Calculated properties

SrMgTe2 (space group R-3m) was studied in r2SCAN+rVV10, where its unit cell volume (hexagonal axes) equals 375.0 Å³ and its number of atoms in the cell equals 12. Within PBEsol, TiCoNiSi2 (space group I-4m2) is found to have a volume of the conventional unit cell of 124.9 Å³ and a number of atoms in the cell of 10.